Simulation summary

* Ir4Pr3Ge13 in Pm-3n, no. 223: r²SCAN mean Bader charge (Pr) 1.60 e, mean Bader charge (Ir) -1.11 e, mean Bader charge (Ge) -0.03 e
* RhNi2CaB in P4/mmm, no. 123: r²SCAN mean Bader charge (Ca) 1.30 e, mean Bader charge (Ni) -0.16 e, mean Bader charge (Rh) -0.62 e, mean Bader charge (B) -0.36 e
* PdRb2CsF6 in P2_1/c, no. 14: r²SCAN mean Bader charge (Cs) 0.93 e, mean Bader charge (Rb) 0.91 e, mean Bader charge (Pd) 1.59 e, mean Bader charge (F) -0.72 e
* EuHg2 in P6/mmm: r²SCAN mean Bader charge (Eu) 1.33 e, mean Bader charge (Hg) -0.67 e
* H2TeO4 in Pc, no. 7: r2SCAN+rVV10 mean Bader charge (H) 0.65 e, mean Bader charge (Te) 3.52 e, mean Bader charge (O) -1.21 e
* KErW2O8 in C2/c: r²SCAN mean Bader charge (K) 0.88 e, mean Bader charge (Er) 2.29 e, mean Bader charge (W) 3.08 e, mean Bader charge (O) -1.17 e
* VBiSr2O6 in Cmc2_1, no. 36: r²SCAN mean Bader charge (Sr) 1.65 e, mean Bader charge (Bi) 1.87 e, mean Bader charge (V) 2.22 e, mean Bader charge (O) -1.23 e
* GaPd5Mn in P4/mmm, no. 123: r²SCAN mean Bader charge (Mn) 0.98 e, mean Bader charge (Pd) -0.33 e, mean Bader charge (Ga) 0.67 e